compound  symmetry  functional  total magnetic moment per formula unit [μB]
Co2Ge  Pnma  PBEsol  0.87
GeIO₆Rb  P312  r2SCAN+rVV10  0.00
HfMoN₂  R-3m  HSE06  0.00
B₂CrMo₂  Immm  r²SCAN  0.14
S₁₆Se₁₆TiY₁₅  C2  r²SCAN  0.00
Ag₂AuI₃  P3m1  r²SCAN  0.00
BMoRe  Fmmm  r²SCAN  0.00
Rb2V2OS2  I4/mmm  r²SCAN  0.00
MnP-type IrSi  Pnma  B3LYP  0.00
AsBaO₄Tl  P2₁2₁2₁  HSEsol  0.00
rock salt europium monosulfide  -  r²SCAN  7.0
NaNiO₆RuY  Pc  r2SCAN+U  0.00